| formula | symmetry | functional | result |
|---|---|---|---|
| monoclinic Si₂PN | P2/m | r2SCAN | volume of the conventional unit cell 131.0 Å³; number of atoms in the cell 8 |
| trigonal CoFe₂ | P3̄m1 | PBEsol | volume of the conventional unit cell 66.08 Å³; number of formula units Z 2 |
| orthorhombic SnScAgS₄ | Imma | LDA | volume of the conventional unit cell (Z = 4) 589.9 Å³ |
| rhombohedral Bi₈S₉ | R3̄m | r2SCAN+rVV10 | volume of the conventional unit cell (hexagonal axes) 1389 Å³; number of atoms in the cell 51; volume per atom 27.23 Å³ |
| monoclinic HfU₂Li₃S₆ | C2/m | r2SCAN | volume of the conventional unit cell (24 atoms) 476.2 Å³ |
| rhombohedral Hg₃Cd₂S₂Te₃ | R3m | SevenNet-0 (machine-learned potential) | volume of the conventional unit cell (hexagonal axes) 973.0 Å³; number of formula units Z 3 |
| orthorhombic CuNi | Cmmm | PBE | volume of the conventional unit cell (4 atoms) 45.66 Å³ |
| RhInO₃ perovskite | - | r2SCAN | volume of the conventional unit cell 220.7 Å³; number of formula units Z 4; volume per atom 11.04 Å³ |
| trigonal W₄HfSi₃C₈ | P3m1 | SevenNet-0 (machine-learned potential) | volume of the conventional unit cell (16 atoms) 196.6 Å³; volume per atom 12.29 Å³ |
| tetragonal AlRuY₂ | P4/mmm | r2SCAN | volume of the conventional unit cell 86.72 Å³; number of atoms in the cell 4 |
| rhombohedral FeSrBa₂N₃ | R3̄ | r2SCAN | volume of the conventional unit cell (hexagonal axes, 126 atoms) 2690 Å³ |
| ThHOCl | R-3m | HSE06+D3 | volume of the conventional unit cell (hexagonal axes, 24 atoms) 386.4 Å³; volume per atom 16.10 Å³ |